Computed values

When rhombohedral CuGePS (R3m) is calculated with r2SCAN with spin–orbit coupling (remark: The undoped crystal's own electrons and holes change the coefficient by 10 μV/K or more up to 10¹⁹ per cm³ at 300 K, up to 10²⁰ at 600 K and up to 10²⁰ at 900 K, and the second set's often at heavier doping and lower temperature too. Those values, of which some even have their sign reversed, hang on the gap, and on giving electrons and holes the same relaxation time. r2SCAN usually makes a gap too narrow. HSE06 gives these bands a gap of 0.63 eV), the undoped conductivity over relaxation time (300 K) is 1.5 ×10¹⁸ per Ω m s, the undoped conductivity over relaxation time (600 K) is 5.9 ×10¹⁸ per Ω m s and the undoped conductivity over relaxation time (900 K) is 12 ×10¹⁸ per Ω m s.
When AgCo(SO4)2 (P-1) is calculated with r2SCAN+U shifted to the HSE06 gap, the refractive index at 589 nm (at 46° from b) is 2.14, the refractive index at 589 nm (at 49° from b) is 2.36 and the refractive index at 589 nm (at 26° from c) is 2.60.
We ran r2SCAN on trigonal La$_3$Zn$_2$Ge (P$\bar{3}$m1) and found that its resistivity times mean free path along worst axis is 22.1 ×10⁻¹⁶ Ω m².
When cubic ZnTe (F$\bar{4}$3m) is calculated with r2SCAN+rVV10, the rms displacement along one axis at 298 K (Zn) is 0.122 Å and the rms displacement along one axis at 298 K (Te) is 0.103 Å.